formula & space group & functional & result \\
\hline
monoclinic SnSiSe$_3$ & P2$_1$/c, no. 14 & r2SCAN+rVV10 shifted to the HSE06 gap & calculated absorption onset energy minus bandgap 0.02 eV; direct absorption edge (α = 10 μm⁻¹) 2.84 eV; α at 589 nm (direct transitions only) 0.00 per μm; ideal PCE at 0.5 μm absorber thickness (direct transitions only) 17.3 % \\
tetragonal FeRh$_3$ & I4/mmm, no. 139 & r²SCAN & maximum spin moment within an atomic sphere 3.37 μB \\
monoclinic ordered Sn$_{0.2}$Ge$_{0.8}$Te & Cm, no. 8 & HSE06 & calculated bandgap 0.6 eV \\
tetragonal MgZrRh$_4$Zn$_2$ & P4/mmm, no. 123 & r²SCAN & lightness (L*) 78; CIELAB red-green coordinate a* 2; colour coordinate b* 2; C* (CIELAB color) 3 \\
triclinic Sr$_{14}$Nb$_6$O$_{29}$ & P1, no. 1 & r²SCAN & electron effective mass for density of states calculations 2.8 m₀; effective density of states for electrons at T = 300 K 1.2e+20 cm⁻³; energy separation between the two lowest conduction bands 0.11 eV; m$_h$* 8.8 m₀; m*$_{DOS}$,h 7.1 m₀; N$_v$ at 300 K 4.8e+20 cm⁻³ \\
orthorhombic Sc$_{12}$Co$_5$In & Immm, no. 71 & r²SCAN & enthalpy of formation -0.2 eV atom⁻¹ \\
KMgF$_3$ (110)/AlGaAs$_2$ (100) [zincblende (110)] interface, lattice match 2 & - & r2SCAN+rVV10 & W$_{sep}$ 1.17 J/m²; shortest interatomic distance across the interface 1.84 Å; interface dipole Δ -1.98 eV \\
rhombohedral Ti$_3$W(PO$_4$)$_6$ & R3, no. 146 & r²SCAN & P–O nearest-neighbor distance 1.51 Å; W–O nearest-neighbor distance 1.88 Å; Ti–O nearest-neighbor distance 1.90 Å \\